Simulation summary

We ran r²SCAN on NbCoPt2 (space group Pmmn) and found that its net moment is 0.00 μB/formula unit.
When Hf₅Ga₃ (space group P6₃/mcm) is calculated with r²SCAN, the net moment is 0.8 μB/formula unit.
When CaY₂Th₂Se₈ (space group R-3m) is calculated with r²SCAN+rVV10, the net moment is 0.00 μB/formula unit.
We ran GGA-PBEsol on Y₂FeNi (space group P4/mmm) (remark: another spin order may be lower) and found that its net moment is 1.20 μB/formula unit.